First-principles data

Within hybrid DFT (HSE06), K2MgPd2O6 [C2/m, #12] is found to have a computed least direct gap of 3.45 eV and a computed band gap with spin-orbit coupling of 3.24 eV.

C3H3KN10O2 [P-1, #2] was studied in hybrid DFT (HSE06), where its computed least direct gap equals 4.24 eV and its computed band gap with spin-orbit coupling equals 4.11 eV.

Within DFT (r2SCAN), BaSrF4 [P4/mmm] is found to have a computed least direct gap of 7.34 eV.

Li2HfTiRh2Ge2 [P-4m2] was studied in hybrid DFT (HSE06), where its computed least direct gap equals 2.11 eV, its computed band gap with spin-orbit coupling equals 1.86 eV and its computed least direct gap with spin-orbit coupling equals 2.03 eV.

KNaZnTe2 [C2/c, #15] was studied in hybrid DFT (HSE06), where its computed least direct gap equals 2.67 eV, its computed band gap with spin-orbit coupling equals 2.48 eV and its computed least direct gap with spin-orbit coupling equals 2.48 eV.

Within hybrid DFT (HSE06), Ag3Bi3ZrS8 [R-3m, #166] is found to have a computed least direct gap of 1.99 eV, a computed band gap with spin-orbit coupling of 0.89 eV and a computed least direct gap with spin-orbit coupling of 1.45 eV.

Within hybrid DFT (HSE06), KSr3RhO6 [R-3c, #167] is found to have a computed least direct gap of 1.53 eV.

Within hybrid DFT (HSE06), Ba4BiS2 [Cmcm, #63] is found to have a computed least direct gap of 0.33 eV.